Calculated properties

| crystal | space group | method | result |
|---|---|---|---|
| tetragonal palladium silver antimonide Pd7AgSb2 | I4/mmm | r²SCAN | avg. Bader vol. (Pd) 17.8 Å³; avg. Bader vol. (Ag) 15.5 Å³; avg. Bader vol. (Sb) 18.6 Å³ |
| hexagonal strontium calcium silicide Sr2Ca3Si7 | P-62m | r²SCAN | avg. Bader vol. (Sr) 20.7 Å³; avg. Bader vol. (Ca) 14.5 Å³; avg. Bader vol. (Si) 28.0 Å³ |
| Zn(IO3)(OH) | Cc | r²SCAN+rVV10 | avg. Bader vol. (Zn) 10.2 Å³; avg. Bader vol. (H) 2.7 Å³; avg. Bader vol. (I) 17.5 Å³; avg. Bader vol. (O) 16.3 Å³ |
| hexagonal Co-Ir compound CoIr3 | P-6m2 | r²SCAN | avg. Bader vol. (Co) 10.2 Å³; avg. Bader vol. (Ir) 14.7 Å³ |